Crystal; Space group; Case; Theory; Remark; Result
ordered SrSe0.75S0.25; P4/mmm; fluorine dopant on a selenium site (F_Se), 2g site at (0, 0, 0.25), under growth conditions most favorable to the defect; r²SCAN+rVV10 with HSE06 band edges; further charges may be stable; "defect formation energy of the +1 charge state for EF at the valence band edge -1.68 eV; defect formation energy of the -1 charge state for EF at the valence band edge 4.58 eV"
Ca6SnO8; Fm-3m; calcium interstitial (Ca_i), under the most favorable growth conditions for the defect; r²SCAN with HSE06 band edges; further charges may be stable; "defect formation energy of the +2 charge state for EF at the valence band edge -5.85 eV; defect formation energy of the 0 charge state for EF at the valence band edge 2.66 eV"